## AuLaO₃ (Pbcm, No. 57), element: Au
r²SCAN, harmonic results
band-edge frequency ratio f_upper/f_lower of the first phononic bandgap calculated with r2SCAN (1 if no gap exists): 1.13
zero-point energy (ZPE) calculated with r2SCAN: 57.1 meV/atom
entropy of lattice vibrations at 298 K at the r2SCAN level: 119.0 J/(mol K)
centroid of the Au-projected phonon DOS calculated with r2SCAN: 153 cm⁻¹
gold mean force constant ⟨F⟩ calculated with r2SCAN: 473 N/m
square root of the one-axis MSD of gold atoms at 0 K calculated with the r²SCAN functional: 0.0287 angstrom

## AgPdTi₂ (Fm-3m, No. 225)
PBEsol+DMFT results
electronic heat capacity coefficient: 23.980 mJ/(mol K²)

## CrCo3Te4 (P-43m)
PBEsol+DMFT results
electronic heat capacity coefficient: 39.288 mJ/(mol K²)

## Na3ReBr8 (C222)
r²SCAN+rVV10 results
energy above the hull (EAH): 80 meV/atom
cohesive energy: 2.94 eV/atom
total DOS at the Fermi energy: 0.37 per eV per atom
bare Sommerfeld coefficient: 10.3 mJ/(mol K²)
ρ: 4.18 g cm⁻³
ΔHf (incl. SOC): -0.994 eV/atom